Simulation summary

Crystal	Space group	Theory	Result
InLa₂Sn₈	P4/mmm	r²SCAN	states at the Fermi level per eV per atom of its element (La 5d) 0.52; states at the Fermi level per eV per atom of its element (La 4f) 0.16; states at the Fermi level per eV per atom of its element (In 5s) 0.16; states at the Fermi level per eV per atom of its element (In 5p) 0.22; states at the Fermi level per eV per atom of its element (Sn 5s) 0.063; states at the Fermi level per eV per atom of its element (Sn 5p) 0.42
Br₅Hg₆Se₄Tl	I4/m	HSE	calculated least direct gap 2.78 eV; calculated band gap with spin-orbit coupling 2.56 eV; calculated least direct gap with spin-orbit coupling 2.73 eV